compound & space group & functional & result \\
\hline
InRuNi2B & P4/mmm & r²SCAN & electric field gradient (EFG) Vzz at boron nuclei -0.28 ×10²¹ V/m²; EFG asymmetry parameter η at the B site 0.00; magnitude of the B quadrupole coupling constant 0.274 MHz; highest B NQR frequency 0.137 MHz \\
Ga4ZnAu3Ba2 & P-4m2 & r²SCAN & electric field gradient (EFG) Vzz at barium nuclei 3.24 ×10²¹ V/m²; EFG asymmetry parameter η at the Ba site 0.12; magnitude of the Ba quadrupole coupling constant 18.5 MHz; highest Ba NQR frequency 9.28 MHz; electric field gradient (EFG) Vzz at zinc nuclei -1.05 ×10²¹ V/m²; EFG asymmetry parameter η at the Zn site 0.00 \\
TiSbS3 & Pnma & r²SCAN+rVV10 & electric field gradient (EFG) Vzz at titanium nuclei -3.79 ×10²¹ V/m²; EFG asymmetry parameter η at the Ti site 0.06; magnitude of the Ti quadrupole coupling constant 22.6 MHz; highest Ti NQR frequency 4.84 MHz; electric field gradient (EFG) Vzz at antimony nuclei -22.4 ×10²¹ V/m²; EFG asymmetry parameter η at the Sb site 0.25 \\
PtNi2S6 & C2/m & r²SCAN+rVV10 & electric field gradient (EFG) Vzz at nickel nuclei 0.99 ×10²¹ V/m²; EFG asymmetry parameter η at the Ni site 0.65; magnitude of the Ni quadrupole coupling constant 3.87 MHz; highest Ni NQR frequency 2.07 MHz \\
RbPt2Se3 & R-3m & r²SCAN+rVV10 & electric field gradient (EFG) Vzz at rubidium nuclei -4.06 ×10²¹ V/m²; EFG asymmetry parameter η at the Rb site 0.00; magnitude of the Rb quadrupole coupling constant 13.1 MHz; highest Rb NQR frequency 6.55 MHz; electric field gradient (EFG) Vzz at selenium nuclei -11.2 ×10²¹ V/m²; EFG asymmetry parameter η at the Se site 0.38 \\
Sn2FeZr3Hf3 & P-62m & r²SCAN & electric field gradient (EFG) Vzz at hafnium nuclei 17.0 ×10²¹ V/m²; EFG asymmetry parameter η at the Hf site 0.52; magnitude of the Hf quadrupole coupling constant 1387 MHz; highest Hf NQR frequency 289 MHz; electric field gradient (EFG) Vzz at zirconium nuclei -4.67 ×10²¹ V/m²; EFG asymmetry parameter η at the Zr site 0.08 \\
Ca3Ge2 & P4/mbm & r²SCAN & electric field gradient (EFG) Vzz at germanium nuclei -8.30 ×10²¹ V/m²; magnitude of the Ge quadrupole coupling constant 39.4 MHz; highest Ge NQR frequency 6.37 MHz \\
RhFe4 & R-3m & r²SCAN & electric field gradient (EFG) Vzz at rhodium nuclei 0.19 ×10²¹ V/m²; EFG asymmetry parameter η at the Rh site 0.00 \\
KV2O4(SeO3) & Pnma & r²SCAN+U & electric field gradient (EFG) Vzz at potassium nuclei -1.67 ×10²¹ V/m²; EFG asymmetry parameter η at the K site 0.65; magnitude of the K quadrupole coupling constant 2.44 MHz; highest K NQR frequency 1.30 MHz; electric field gradient (EFG) Vzz at selenium nuclei -35.0 ×10²¹ V/m²; EFG asymmetry parameter η at the Se site 0.31 \\
C6H20Cl2N4O4S & C2/c & r²SCAN+rVV10 & electric field gradient (EFG) Vzz at sulfur nuclei -1.07 ×10²¹ V/m²; EFG asymmetry parameter η at the S site 0.73; magnitude of the S quadrupole coupling constant 1.80 MHz; highest S NQR frequency 0.977 MHz; electric field gradient (EFG) Vzz at chlorine nuclei 35.6 ×10²¹ V/m²; EFG asymmetry parameter η at the Cl site 0.09 \\
WMo2Cr & P4mm & r²SCAN & electric field gradient (EFG) Vzz at tungsten nuclei -0.76 ×10²¹ V/m²; EFG asymmetry parameter η at the W site 0.00; electric field gradient (EFG) Vzz at chromium nuclei -1.31 ×10²¹ V/m²; EFG asymmetry parameter η at the Cr site 0.00; magnitude of the Cr quadrupole coupling constant 4.76 MHz; highest Cr NQR frequency 2.38 MHz \\
Sn4Pd3IrLa2 & P-4m2 & r²SCAN & electric field gradient (EFG) Vzz at lanthanum nuclei -2.36 ×10²¹ V/m²; EFG asymmetry parameter η at the La site 0.63; magnitude of the La quadrupole coupling constant 11.7 MHz; highest La NQR frequency 2.41 MHz \\